{"formula": "P42/mnm SnO2(100) on Fd-3m MgAl2O4(110)", "xc": "r²SCAN+rVV10", "work of separation [J/m²]": 2.06, "shortest distance across [Å]": 1.84, "interface dipole [eV]": 0.47}
{"formula": "Ba5Bi3O", "sg": "I4/mcm", "xc": "r²SCAN+rVV10", "mean on site force constant (Ba) [N/m]": 59, "mean on site force constant (Bi) [N/m]": 49, "mean on site force constant (O) [N/m]": 80}
{"formula": "Cd2ZnHgS4", "sg": "Pm", "case": "1 + 1 superlattice", "xc": "mBJ", "electron effective mass [electron masses]": 0.22}
{"formula": "C14H10", "sg": "P21, No. 4", "case": "P = 6 GPa", "xc": "HSE06+D3(BJ)", "remark": "doubtful: the cell isn't fully relaxed", "lowest optical phonon at the zone centre (negative if imaginary) [cm⁻¹]": 46.25}
{"formula": "NiAs-type barium monoxide", "sg": "P63/mmc, No. 194", "case": "free carriers (electrons)", "xc": "HSE06 + SOC", "highest power factor over relaxation time (300 K) [×10¹⁰ W/(m K² s)]": 10, "highest power factor over relaxation time (600 K) [×10¹⁰ W/(m K² s)]": 29, "highest power factor over relaxation time (900 K) [×10¹⁰ W/(m K² s)]": 54}
{"formula": "Ti2PBi", "sg": "P63/mmc, No. 194", "xc": "r2SCAN meta-GGA", "calculated band gap [eV]": 0.00}
{"formula": "Au2GeSiS4", "sg": "Fmm2, No. 42", "xc": "GGA-PBEsol", "hole mass (harmonic mean over directions) [m_e]": 0.487}
{"formula": "TiRuIrIn", "sg": "F-43m, No. 216", "case": "free carriers (electrons)", "xc": "HSE06 + SOC", "highest power factor over relaxation time (300 K) [×10¹⁰ W/(m K² s)]": 46, "highest power factor over relaxation time (600 K) [×10¹⁰ W/(m K² s)]": 83, "highest power factor over relaxation time (900 K) [×10¹⁰ W/(m K² s)]": 110}
{"formula": "Sc2Hf4Ga3N3", "sg": "C2/c, No. 15", "xc": "r2SCAN meta-GGA", "field gradient Vzz (Sc) [×10²¹ V/m²]": 1.14, "field gradient's asymmetry (Sc)": 0.30, "quadrupole coupling size (Sc) [MHz]": 6.06, "highest NQR line (Sc) [MHz]": 1.29}
{"formula": "Ca2Bi2O7", "sg": "Imma, No. 74", "xc": "r²SCAN shifted to the HSE06 gap", "calculated onset above band gap [eV]": 0.25, "onset of direct absorption at 10 per μm [eV]": 3.34, "direct absorption at 589 nm [per μm]": 0.63, "efficiency of an ideal solar cell 0.5 μm thick by direct absorption [%]": 16.9}
{"formula": "Ir2PtNi", "sg": "I-4m2, No. 119", "case": "+1.5% (001) biaxial strain, out-of-plane dimension fixed", "xc": "vdW-DF-cx", "density of states within about 0.2 eV of the Fermi level [states/eV per atom]": 1.240, "mean Fermi velocity [10⁵ m/s]": 3.261, "energy relative to the unstrained cell [meV/atom]": 14.12, "mean in-plane stress, positive in tension [GPa]": 9.830}
{"formula": "MgCdZn2S4", "sg": "P-42m, No. 111", "case": "(001) biaxial strain, ε = +2%", "xc": "HSE06 hybrid DFT", "remark": "without LO-TO splitting", "highest zone-center phonon [cm⁻¹]": 340}
{"formula": "La2Ti2O7", "sg": "Cmc21", "xc": "r2SCAN meta-GGA", "strongest Raman line [cm-1]": 225, "strongest Raman line percent of area": 11, "strongest Raman line efficiency [×10⁻⁹ per cm per sr]": 360, "total Raman efficiency [×10⁻⁹ per cm per sr]": 3400, "mean electronic permittivity": 5.15}
{"formula": "Cu3AsSe4", "sg": "I-42m, No. 121", "case": "under +3% shear between [110] and [001]", "xc": "HSE06 hybrid DFT", "energy relative to the unstrained cell [meV/atom]": 2.362, "shear stress [GPa]": 1.166}
{"formula": "BaCeN2", "sg": "P63/mmc, No. 194", "xc": "r2SCAN meta-GGA", "energy above hull [meV/atom]": 0.0, "cohesive energy [eV/atom]": 5.17, "density [g/cm³]": 6.88}
{"formula": "Li6NpO6", "sg": "R-3m, No. 166", "xc": "r²SCAN+U", "mean Bader basin volume (Li) [Å³]": 3.1, "mean Bader basin volume (Np) [Å³]": 14.3, "mean Bader basin volume (O) [Å³]": 18.3}
{"formula": "Ca2(BO3)(OH)·H2O", "sg": "P1, No. 1", "xc": "r2SCAN meta-GGA", "hole mass (at 3° from [1−10]) [m_e]": 2.3}
{"formula": "CsKAgSeCl", "sg": "Cmc21, No. 36", "xc": "r2SCAN meta-GGA", "electronic permittivity by r2SCAN": 4.44}
{"formula": "Na2AgAsTe4", "sg": "I-4, No. 82", "xc": "r2SCAN meta-GGA", "formation energy [eV per atom]": -0.39}
{"formula": "WNiP", "sg": "P-62m, No. 189", "case": "neutral missing W atom (V_W), W-rich", "xc": "r2SCAN meta-GGA", "formation energy [eV]": -0.73}
{"formula": "BaRh2As", "sg": "R-3m, No. 166", "case": "keeping the BaRh2Sb lattice", "xc": "MACE-MPA-0 (machine-learned potential)", "lowest optical phonon at the zone centre (negative if imaginary) [cm⁻¹]": 42.77}
{"formula": "P0.7Y0.3O2.2 gate dielectric on gallium nitride", "xc": "r²SCAN with hybrid band edges", "remark": "a learned potential made the glass", "hole barrier [eV]": 2.083}
{"formula": "Rh2SeSBr2", "sg": "Cm", "xc": "r²SCAN+rVV10 shifted to the HSE06 gap", "refractive index at long wavelengths": 3.03, "electronic permittivity": 9.15, "refractive index at 589 nm": 3.72, "birefringence at long wavelengths": 0.504, "birefringence at 589 nm": 0.556, "onset of direct absorption at 1 per μm [eV]": 2.04}
{"formula": "ScNbCo4", "sg": "F-43m, No. 216", "xc": "r2SCAN meta-GGA", "magnetic moment [μB per atom]": 0.73}
{"formula": "AgAuS2", "sg": "C2/m, No. 12", "case": "(010) biaxial strain, ε = +2.25%", "xc": "r²SCAN+D3(BJ)", "reflectance at 589 nm [%]": 41.36, "refractive index at 589 nm": 3.023, "extinction coefficient at 589 nm": 2.106, "refractive index at 193 nm": 1.869, "extinction coefficient at 193 nm": 2.054}
{"formula": "RbSc(SeO3)(SeO4)", "sg": "R-3m, No. 166", "xc": "r2SCAN meta-GGA", "electron effective mass [electron masses]": 2.00}
{"formula": "cubic thorium monotelluride (100) on a titanium dioxide (112) (I41/amd) substrate", "xc": "r²SCAN+rVV10 with HSE06 band edges", "remark": "this method failed a lab check: a barrier's change between two metals on one substrate", "electron barrier [eV]": 0.10, "hole barrier [eV]": 3.49}
{"formula": "cubic beryllium telluride (110)/triclinic calcium pyrovanadate (001) heterointerface", "xc": "r²SCAN+rVV10 with HSE06 band edges", "valence offset (film less substrate) [eV]": 3.63, "conduction offset (film less substrate) [eV]": 1.51}
{"formula": "Hf2N2Te", "sg": "Immm, No. 71", "xc": "r2SCAN meta-GGA", "nearest neighbours (Hf–N) [Å]": 2.14, "nearest neighbours (Hf–Te) [Å]": 2.96}
{"formula": "PrRh2Zn4", "sg": "I4/mmm", "xc": "r2SCAN meta-GGA", "shear modulus [GPa]": 45, "Young's modulus [GPa]": 121}
{"formula": "LaAu3Ga4", "sg": "P4/mmm, No. 123", "xc": "r2SCAN meta-GGA", "plasma frequency [eV]": 5.63, "rms Fermi velocity [×10⁵ m/s]": 7.50, "resistivity times mean free path [×10⁻¹⁶ Ω m²]": 12.8, "lowest plasma frequency [eV]": 4.06, "highest plasma frequency [eV]": 6.27, "resistivity times mean free path along best axis [×10⁻¹⁶ Ω m²]": 10.5}
{"formula": "Zr2N2Te", "sg": "P-3m1, No. 164", "case": "Ta dopant on a Zr site (Ta_Zr), 1 in every 12 substituted", "xc": "r2SCAN meta-GGA", "lattice constant a [Å]": 3.693, "lattice constant c [Å]": 7.049, "mean distance from the doped site to its 4 nearest neighbours [Å]": 2.048, "change in volume per atom [%]": -0.785}